First-principles data

With PBEsol, we obtain for hcp In (P63/mmc) (remark: doubtful) a unit cell volume of 51.60 Å³ and a number of atoms in the cell of 2.
Calculations on NaCdP (F4̄3m, cubic) with LDA yield a volume of the unit cell of 244.2 Å³ and a number of atoms in the cell of 12.